Calculated properties

[r²SCAN] GaP0.255As0.745 (F-43m), random alloy: mixing energy = 4.6 meV/atom, interaction parameter = 0.049 eV per shared site, density = 5.02 g/cm³, volume above Vegard's law = -0.1 %
[r²SCAN] Sc0.75Mn0.25B2 (P6/mmm), random alloy: mixing energy = 20.4 meV/atom, interaction parameter = 0.327 eV per shared site, density = 3.99 g/cm³, volume above Vegard's law = 1.0 %
[r²SCAN] InN0.933P0.067 (P63mc), random alloy: mixing energy = 35.0 meV/atom, interaction parameter = 1.124 eV per shared site, density = 6.69 g/cm³, volume above Vegard's law = -0.2 %
[r²SCAN] Sc2Ge0.5Si1.5O7 (C2/m, monoclinic), random alloy: mixing energy = 3.0 meV/atom, interaction parameter = 0.089 eV per shared site, density = 3.61 g/cm³, volume above Vegard's law = 0.0 %
[r²SCAN] Zr2Si0.25Ir0.75 (I4/mcm, tetragonal), random alloy: mixing energy = 35.1 meV/atom, interaction parameter = 0.562 eV per shared site, net spin moment = 0.00 μB/atom, density = 9.25 g/cm³, volume above Vegard's law = -0.8 %
[r²SCAN] Ga0.75Fe0.25As (F-43m, cubic), random alloy: mixing energy = 22.1 meV/atom, interaction parameter = 0.235 eV per shared site, net spin moment = 0.00 μB/atom, density = 5.20 g/cm³, volume above Vegard's law = 0.9 %
[r²SCAN+rVV10] Sc2Te0.312S2.688 (Fddd, orthorhombic), random alloy: mixing energy = 20.8 meV/atom, interaction parameter = 0.371 eV per shared site, density = 3.27 g/cm³, volume above Vegard's law = 0.2 %
[r²SCAN] La(Cu0.25Pd0.75)2Si2 (I4/mmm, tetragonal), random alloy: mixing energy = -2.5 meV/atom, interaction parameter = -0.034 eV per shared site, density = 7.13 g/cm³, volume above Vegard's law = 0.2 %
[r²SCAN+rVV10] Pb0.233Sc0.767S (Cm, monoclinic), random alloy (remark: The cell didn't keep the structure that is given, since its atoms moved up to 2.8 Å from their sites, the atoms of one kind of site moved 0.88 Å together and it was strained by 17%, so its values are those of a distorted form): mixing energy = 28.6 meV/atom, interaction parameter = 0.320 eV per shared site, density = 4.39 g/cm³, volume above Vegard's law = 18.6 %
[r²SCAN] MgSi(P0.8835As0.1165)2 (I-42d, tetragonal), random alloy: mixing energy = 1.8 meV/atom, interaction parameter = 0.035 eV per shared site, density = 2.45 g/cm³, volume above Vegard's law = -0.1 %
[r²SCAN+U] FeRhO3 (R-3c, rhombohedral), random alloy: mixing energy = 20.4 meV/atom, interaction parameter = 0.204 eV per shared site, net spin moment = 0.00 μB/atom, density = 6.60 g/cm³, volume above Vegard's law = 0.4 %
[r²SCAN+U] VTiO3 (C2/c, monoclinic), random alloy: mixing energy = -23.0 meV/atom, interaction parameter = -0.230 eV per shared site, density = 4.66 g/cm³, volume above Vegard's law = -0.2 %
[r²SCAN] Nb0.5Cr0.5B2 (P6/mmm, hexagonal), random alloy: mixing energy = 22.2 meV/atom, interaction parameter = 0.266 eV per shared site, density = 5.99 g/cm³, volume above Vegard's law = 2.1 %
[r²SCAN] Si0.969Ti0.031C (F-43m, cubic), random alloy: mixing energy = 15.6 meV/atom, interaction parameter = 1.047 eV per shared site, density = 3.24 g/cm³, volume above Vegard's law = 0.0 %
[r²SCAN] Ti1.5V0.5GeC (P63/mmc), random alloy: mixing energy = 7.1 meV/atom, interaction parameter = 0.076 eV per shared site, density = 5.88 g/cm³, volume above Vegard's law = -0.4 %
[r²SCAN] SrGa2Al2O7 (C2/c, monoclinic), random alloy: mixing energy = 3.0 meV/atom, interaction parameter = 0.036 eV per shared site, density = 3.98 g/cm³, volume above Vegard's law = 0.0 %
[r²SCAN+rVV10] Zn0.933Cr0.067Te (F-43m, cubic), random alloy: mixing energy = 12.3 meV/atom, interaction parameter = 0.395 eV per shared site, net spin moment = 0.13 μB/atom, density = 5.65 g/cm³, volume above Vegard's law = 0.0 %
[r²SCAN] CuGaS1.25Se0.75 (I-42d), random alloy: mixing energy = 7.5 meV/atom, interaction parameter = 0.064 eV per shared site, density = 4.89 g/cm³, volume above Vegard's law = -0.1 %
[r²SCAN] (Co0.25Ni0.75)2B (I4/mcm, tetragonal), random alloy: mixing energy = 21.2 meV/atom, interaction parameter = 0.169 eV per shared site, net spin moment = 0.25 μB/atom, density = 8.31 g/cm³, volume above Vegard's law = 0.1 %
[r²SCAN] Ba0.108Sr0.892O (Fm-3m), random alloy: mixing energy = 11.4 meV/atom, interaction parameter = 0.237 eV per shared site, density = 5.14 g/cm³, volume above Vegard's law = 0.1 %
[r²SCAN] CuSc0.367Ga0.633O2 (R-3m), random alloy: mixing energy = 25.8 meV/atom, interaction parameter = 0.445 eV per shared site, density = 5.61 g/cm³, volume above Vegard's law = 0.1 %
[r²SCAN] Zn0.5Mg0.5GeAs2 (I-42d, tetragonal), random alloy: mixing energy = 7.5 meV/atom, interaction parameter = 0.120 eV per shared site, density = 4.70 g/cm³, volume above Vegard's law = 0.0 %
[r²SCAN] Ge0.5Sn0.5 (Fd-3m), random alloy: mixing energy = 54.0 meV/atom, interaction parameter = 0.216 eV per shared site, density = 5.53 g/cm³, volume above Vegard's law = 0.3 %
[r²SCAN] (V0.125Nb0.875)2O5 (C2/c, monoclinic), random alloy: mixing energy = 6.0 meV/atom, interaction parameter = 0.192 eV per shared site, density = 5.11 g/cm³, volume above Vegard's law = 0.3 %